First-principles data

RhAuPb4 in I422 / PET-OMAD-S (machine-learned potential) / unit cell volume 280.5 Å³ / number of formula units Z 2
O6ReSb in R-3 / r2SCAN meta-GGA / unit cell volume (hexagonal axes) 291.8 Å³ / number of formula units Z 3
GaInP2 in Fdd2 / GFN1-xTB (tight binding) / unit cell volume 769.9 Å³ / number of atoms in the cell 32 / volume per atom 24.06 Å³
tribarium tungstate (Ba3WO6) in P-1 / r2SCAN meta-GGA / unit cell volume (20 atoms) 333.6 Å³ / volume per atom 16.68 Å³
body-centered cubic tungsten / DFT (PBE) / unit cell volume (2 atoms) 32.05 Å³
AuCu4Hf in F-43m / HSE06 hybrid DFT / unit cell volume 334.3 Å³ / number of formula units Z 4 / volume per atom 13.93 Å³
LiNbOS in Imm2 / SevenNet-l3i5 (machine-learned potential) / unit cell volume (32 atoms) 515.0 Å³
GaIn2Zr in I4/mmm / OFR2 / unit cell volume (Z = 2) 161.5 Å³
CuFeZr2 in Fm-3m / r2SCAN meta-GGA / unit cell volume 271.2 Å³ / number of atoms in the cell 16
KBaAs in P63/mmc / optPBE-vdW / unit cell volume (6 atoms) 203.5 Å³ / volume per atom 33.91 Å³
ISY in Pmmn / r²SCAN+rVV10 / unit cell volume 204.2 Å³ / number of formula units Z 2
AlCaHSi in P3m1 / r2SCAN meta-GGA / unit cell volume (Z = 1) 69.76 Å³